## (010) Tl4InI5 surface in #71, 6.9 Å thick
GGA-PBEsol results
surface energy per unit area: 0.08 J/m2

## InAlVF6 in #149
r²SCAN+U results
saturation magnetization: 0.25 T

## WTe2 in #160, (0001) in-plane biaxial strain of +1.5%
r²SCAN+rVV10 results
lattice parameter along the a axis: 3.602 angstrom
c: 21.28 angstrom
ρ: 9.149 g/cc
average nearest-neighbor distance ⟨dNN⟩: 2.736 angstrom
min. W–1NN distance: 2.736 angstrom
longest W bond length in the first coordination shell: 2.737 angstrom
lab value: unstrained WTe2 (orthorhombic, Pmn21): density = 9.43 g/cm³ (298 K)

## Y3Mg3Ag2Ga in #189
r²SCAN results
worst-axis resistivity scaling figure of merit ρ0 × λ: 26.5 ×10⁻¹⁶ Ω m²

## CaO2 in #33, (001) in-plane biaxial strain of -3%, no out-of-plane cell relaxation
HSE06+BSE results
binding energy of the lowest Q = 0 exciton: 2.537 eV
lowest bright exciton energy: 5.245 eV
n(589 nm) with excitonic effects: 1.885
lab value: unstrained CaO2 (tetragonal, I4/mmm): refractive index = 1.895 (at 589 nm)

## TlMnTiCl6 in #9
r²SCAN+U+rVV10 results
conduction-band density-of-states effective mass: 4.3 m₀
effective conduction band density of states (300 K): 2.3e+20 per cm³
ΔE to next CB (same spin): 0.00 eV
separation between Ec↑ and Ec↓: 0.63 eV
mh: 10 m₀
density of states effective mass of holes: 7.7 m₀

## YB12(111)/Cu(111), lattice match 2
r²SCAN+rVV10 results
minimum distance across the interface d_min: 2.07 angstrom

## NaNbF6 in R-3
r²SCAN shifted to the HSE06 gap results
long-wavelength index of refraction: 1.43
optical dielectric constant: 2.05
index of refraction n for 589 nm light: 1.44
optical anisotropy Δn in the long-wavelength limit: 0.000
birefringence at 589 nm: 0.000
V-number: 53

## ZrFeCoSi2 in #119
r²SCAN results
L* (CIELAB colour): 71
redness (a*): 4
CIE 1976 b* coordinate: 1
metric chroma C*ab: 4

## RbPdAlF6 in Pnma
r²SCAN results
magnitude of e²qQ/h at the Al site: 4.10 MHz
highest pure quadrupole resonance frequency of aluminum: 1.22 MHz

## Ca2YAu6 in #12
r²SCAN results
electric field gradient Vzz at Ca: 0.50 ×10²¹ V/m²
EFG asymmetry parameter η at the Ca site: 0.47
magnitude of e²qQ/h at the Ca site: 0.496 MHz
highest pure quadrupole resonance frequency of calcium: 0.104 MHz
electric field gradient Vzz at Y: 3.33 ×10²¹ V/m²
EFG asymmetry parameter η at the Y site: 0.35

## YIn(AsO4)2 in #119
r²SCAN results
remark: without LO-TO splitting
highest phonon wavenumber at q = 0 (without LO–TO splitting): 902 cm⁻¹